formula  functional  remark  result
β-Al0.5In0.25Ga1.25O3/β-AlIn0.25Ga0.75O3 interface, strained to β-AlIn0.25Ga0.75O3 (010)  a dielectric-dependent hybrid+SOC  this method failed a lab check: barrier for holes  valence band discontinuity ΔE_v (positive if higher in β-Al0.5In0.25Ga1.25O3) 0.195 eV
KTaO3/KNbO3 interface, strained to KNbO3 (001)  a dielectric-dependent hybrid+SOC  -  valence band discontinuity ΔE_v (positive if higher in KTaO3) -0.205 eV; computed band gap E_g of KTaO3 3.755 eV; computed band gap E_g of KNbO3 2.889 eV
In0.125Al0.5625Ga0.3125N/AlN interface, strained to GaN (0001)  HSE06+SOC  this method failed a lab check: barrier for holes  valence band discontinuity ΔE_v (positive if higher in In0.125Al0.5625Ga0.3125N) 0.195 eV